Within r2SCAN+rVV10, C9H8Cl3NO2 in P-1 is found to have a 2p-projected electron count per N site in the occupied bands of 3.7, an occupied N 2p band center relative to the valence band maximum of -5.74 eV, a 3p-projected electron count per Cl site in the occupied bands of 5.0 and an occupied Cl 3p band center relative to the valence band maximum of -3.83 eV.
Within r²SCAN, ZrZn3 in Pmmn is found to have a width of the energy range where the principal components of Re ε differ in sign of 0.00 eV and an average interband ε₂ between 800 and 2500 nm of 30.